Computed values

1. Ba3In4Sn7 (space group C2/m), Mössbauer hyperfine parameters of 119Sn: r²SCAN mean isomer shift δ with respect to CaSnO3 or SnO2 2.51 mm/s
2. NbCo2 on a ZnO (0001) substrate: r²SCAN with HSE06 band edges (remark: this method failed its lab check) n-type barrier height -1.12 eV, p-type barrier height 3.62 eV
3. ScNiIn (space group P-62m): r²SCAN stiffness coefficient c11 161 GPa, stiffness coefficient c12 81.5 GPa, stiffness coefficient c13 91.1 GPa, stiffness coefficient c33 119 GPa, stiffness coefficient c44 60.5 GPa
4. Y2MnF8 (space group C2/m): r²SCAN+U shear modulus G 44.2 GPa, E 114 GPa, negative ratio of transverse to axial strain 0.29, density ρ 4.92 g/cm³, modulus of hydrostatic compression 74.1 GPa, universal anisotropy index (5G_V/G_R + K_V/K_R − 6) 2.3
5. θ-CuGa2 (space group P4/mmm): r²SCAN (remark: metallic, and in good metals electrons carry most of the heat) B/G 2.00, longitudinal sound velocity v_L 4.64 km s⁻¹, speed of sound (transverse waves) 2.54 km s⁻¹, average elastic wave velocity v_m 2.83 km s⁻¹, Debye temperature 340 K, minimum phonon thermal conductivity 0.88 W/(m K)
6. CsW2(NO2)F14 (space group P-1), (01-1) surface: r²SCAN+rVV10 γ_surf 0.19 J m-2
7. Y2ScN3 (space group P-3m1), (11-20) surface, 6.7 Å film: HSEsol surface ionisation energy 3.54 eV
8. Ag3TiF7 (space group R3m), +2% uniaxial strain along [11-20], other dimensions held: PBEsol (remark: without LO-TO splitting) top zone-centre optical mode 534 cm^-1
9. Sr4Sn4O11 (space group P1): HSE06 + SOC intrinsic carrier concentration at 900 K 9.3e+14 cm⁻³
10. AlAsSiS (space group P3m1), +1% biaxial strain in the (0001) plane, other dimensions held: r²SCAN+D3(BJ) electron effective mass 0.55 mₑ
11. MgGe(OH)6 (space group P-1): HSE06+D3 calculated smallest direct band-gap energy E_g,dir 6.95 eV, density ρ 3.27 g/cm³, decomposition energy (negative if stable) -3 meV atom⁻¹
12. MgCo6Ga5 (space group Immm): r²SCAN magnetization M 0.00 μB per atom
13. AuGe2 (space group Pnnm): r²SCAN average volume per atom 19.9 A^3/atom
14. ZnCoGeO4 (space group P4122), at 300 K: r²SCAN+U median free path of the heat carriers 180 nm, median group velocity of heat-carrying phonons 3.6 km s⁻¹, median lifetime of heat-carrying phonons 30 ps
15. TlNiCrCl6 (space group P312): r²SCAN+U+rVV10 energy above the ground-state hull 42 meV atom⁻¹, density ρ 3.78 g/cm³, heat of formation with spin-orbit effects included -1.196 eV per atom
16. Ta9Os8AuSn3Sb6 (space group P31m), (10-10) surface: r²SCAN work function Φ 4.35 eV
17. SrTiO3 (space group P4mm), interstitial Ti: DD-RSH-CAM (remark: By its imaginary polar vibration the perfect crystal would distort at 0 K, and these numbers are for the undistorted form) E(4+/3+) - E_VBM 2.65 eV, E_CBM - E(4+/3+) 1.67 eV
18. CeSi5 (space group Immm): r²SCAN B_0 88 GPa
19. Mg4Ge4Te3SSe4 (space group P1): PET-OMat-S (machine-learned potential) lowest optical-branch frequency at the BZ center (negative for an imaginary mode) 48.28 cm^-1
20. La2Y2Pt3 (space group I2_13): r²SCAN interband contribution to ε_2 at 0.5 eV 64, interband contribution to ε_2 at 0.75 eV 60, interband contribution to ε_2 at 1 eV 44, interband contribution to ε_2 at 1.25 eV 31, interband contribution to ε_2 at 1.5 eV 29, interband contribution to ε_2 at 2 eV 15
21. LaRuZn (space group P-62m): r²SCAN size of the Zn NMR quadrupolar coupling C_Q 6.09 MHz, highest Zn NQR frequency 1.70 MHz
22. La8GeAs3Se4 (space group R-3m): r²SCAN+rVV10 electric field gradient V_zz at Ge 0.78 ×10²¹ V/m², asymmetry parameter of the electric field gradient at Ge 0.00, size of the Ge NMR quadrupolar coupling C_Q 3.70 MHz, highest Ge NQR frequency 0.616 MHz, electric field gradient V_zz at As 1.33 ×10²¹ V/m², asymmetry parameter of the electric field gradient at As 0.62
23. NaSrVO4 (space group P2_1/c): r²SCAN energy above the ground-state hull 0.0 meV atom⁻¹, crystal binding energy relative to isolated atoms 5.54 eV per atom, density ρ 3.75 g/cm³
24. HfTe (space group Pnma): r²SCAN 5d-projected electron count per Hf site in the occupied bands 3.2, hafnium 5d band centre (filled states only, Fermi level at zero) -2.72 eV, 5s-projected electron count per Te site in the occupied bands 1.6, tellurium 5s band centre (filled states only, Fermi level at zero) -12.83 eV, 5p-projected electron count per Te site in the occupied bands 4.3, tellurium 5p band centre (filled states only, Fermi level at zero) -4.59 eV
25. BiAuOS (space group C2/m): r²SCAN shear modulus G 28.6 GPa, E 72.4 GPa, negative ratio of transverse to axial strain 0.27, density ρ 10.1 g/cm³, modulus of hydrostatic compression 43.1 GPa, universal anisotropy index (5G_V/G_R + K_V/K_R − 6) 2.2
26. Ba6Bi2AsSe (space group P2_1/c): r²SCAN+rVV10 net magnetization 0.026 T, spin polarization of the density of states at the Fermi level 91 %
27. HfTi3N4 (space group Cmmm): r²SCAN temperature coefficient of resistivity at 300 K 0.42 % per K, volume resistivity at 77 K 2.2 uOhm cm, 8 nm wire resistivity at 300 K along the best of three axes 26 uOhm cm, current-weighted electron mean free path at 300 K 3.3 nm, Drude momentum relaxation time at 300 K 4.5 fs, electronic contribution to the thermal conductivity at 300 K (Wiedemann–Franz law) 33 W/(m K)
28. Fe3Ni2Rh (space group Cmmm): r²SCAN Fe-3d N(E_F) per eV per Fe atom 0.91, Ni-3d N(E_F) per eV per Ni atom 0.51, Rh-4d N(E_F) per eV per Rh atom 0.66
29. BaTiN2 (space group Cmce): HSE06 calculated smallest direct band-gap energy E_g,dir 2.23 eV, calculated band gap with SOC 2.23 eV
30. Au2InSn (space group Pmmn), started as Pmmn: OFR2 density of states within about 0.2 eV of the Fermi energy 0.318 states/eV per atom
31. O3-NaTiO2: PBEsol average volume per atom 10.4 A^3/atom
32. KRh2As2 (space group I4/mmm), (101) surface, 11.4 Å film: r²SCAN+SOC density of states within about 0.2 eV of the Fermi energy 0.438 states/eV per atom